{"formula": "AlSbSe", "sg": "P21/m", "xc": "DFT (LDA)", "volume of the unit cell [Å³]": 166.5, "number of formula units Z": 2}
{"formula": "Co1 Cu3 Sc4", "sg": "P4/mmm, no. 123", "xc": "DFT-PBEsol", "volume of the unit cell [Å³]": 128.3, "number of formula units Z": 1}
{"formula": "Mo4IrRhCu2", "sg": "P4/mmm", "xc": "GAM", "volume of the unit cell (8 atoms) [Å³]": 115.7, "volume per atom [Å³]": 14.46}
{"formula": "Co1 Ir3 P4 Sb4", "sg": "P1, no. 1", "xc": "DFT (r2SCAN)", "volume of the unit cell (12 atoms) [Å³]": 217.6}
{"formula": "Cd2 Mn1 Te3", "sg": "P3m1, no. 156", "xc": "DFT (r2SCAN)", "volume of the unit cell (6 atoms) [Å³]": 203.9}
{"formula": "zincblende ZnTe", "xc": "DFT (r2SCAN)", "volume of the unit cell [Å³]": 226.0, "number of atoms in the cell": 8}
{"formula": "Ni5Au4", "sg": "I4/mmm", "xc": "EAM (force field)", "volume of the unit cell [Å³]": 247.4, "number of atoms in the cell": 18, "volume per atom [Å³]": 13.74}
{"formula": "BiSb", "sg": "P63mc", "xc": "DFT-PBEsol", "volume of the unit cell (Z = 2) [Å³]": 160.2, "volume per atom [Å³]": 40.05}
{"formula": "C4 Si3 Sn1", "sg": "Amm2, no. 38", "xc": "DFT-PBE", "volume of the unit cell (16 atoms) [Å³]": 189.8}
{"formula": "KLaHfTiO6", "sg": "F-43m", "xc": "DFT-PBE", "volume of the unit cell [Å³]": 524.5, "number of formula units Z": 4, "volume per atom [Å³]": 13.11}
{"formula": "C1 Gd3 Sn1", "sg": "Pm3̄m, no. 221", "xc": "DFT-PBEsol", "volume of the unit cell (Z = 1) [Å³]": 116.2, "volume per atom [Å³]": 23.23}
{"formula": "Eu1 Fe1 Ge3", "sg": "I4mm, no. 107", "xc": "PBEsol+U", "volume of the unit cell [Å³]": 182.7, "number of formula units Z": 2}
{"formula": "Cd3 S3 Te2 Zn2", "sg": "Cm, no. 8", "xc": "DFT (r2SCAN)", "volume of the unit cell [Å³]": 527.7, "number of atoms in the cell": 20}
{"formula": "As1 La4 S7", "sg": "P4̄m2, no. 115", "xc": "SevenNet-0 (machine-learned potential)", "volume of the unit cell (Z = 1) [Å³]": 275.2, "volume per atom [Å³]": 22.94}
{"formula": "Al6 As1 P3 Sb2", "sg": "Pm, no. 6", "xc": "DFT-PBE", "volume of the unit cell (12 atoms) [Å³]": 289.4}
{"formula": "Rh1 Sb1 Sc1", "sg": "F4̄3m, no. 216", "xc": "DFT (r2SCAN)", "volume of the unit cell (12 atoms) [Å³]": 248.3}
{"formula": "Be3HgO4", "sg": "I-42m", "xc": "PET-OMat-S (machine-learned potential)", "volume of the unit cell (Z = 2) [Å³]": 148.3}
{"formula": "Cu3 Ga1 Y2", "sg": "Fmmm, no. 69", "xc": "DFT (r2SCAN)", "volume of the unit cell (48 atoms) [Å³]": 907.7}
{"formula": "Lu3Ru2Al", "sg": "P4/mmm", "xc": "DFT-PBEsol", "volume of the unit cell [Å³]": 113.7, "number of formula units Z": 1, "volume per atom [Å³]": 18.95}
{"formula": "Ba4 O3", "sg": "P4̄3m, no. 215", "xc": "AM05", "volume of the unit cell (Z = 1) [Å³]": 212.9, "volume per atom [Å³]": 30.41}
{"formula": "Ga2 Mg3 O18 Te4", "sg": "P321, no. 150", "xc": "DFT (r2SCAN)", "volume of the unit cell [Å³]": 294.0, "number of atoms in the cell": 27, "volume per atom [Å³]": 10.89}
{"formula": "Ga2 Nb3 Ta1", "sg": "Amm2, no. 38", "xc": "DFT-PBEsol", "volume of the unit cell [Å³]": 200.5, "number of formula units Z": 2}
{"formula": "TaWRu4Ag2", "sg": "C2/m", "xc": "PET-MAD-S 1.6 (machine-learned potential)", "volume of the unit cell (16 atoms) [Å³]": 238.4}
{"formula": "Hg2 P2 Ra1", "sg": "P3̄m1, no. 164", "xc": "DFT (r2SCAN)", "volume of the unit cell (5 atoms) [Å³]": 135.1}